compound; symmetry; theory; Sr-4d N(E_F) per eV per Sr atom; Y-4d N(E_F) per eV per Y atom; Pt-5d N(E_F) per eV per Pt atom; Ga-4s N(E_F) per eV per Ga atom; Ga-4p N(E_F) per eV per Ga atom
SrYPt2Ga2; #164; r²SCAN; 0.35; 0.50; 0.23; 0.032; 0.76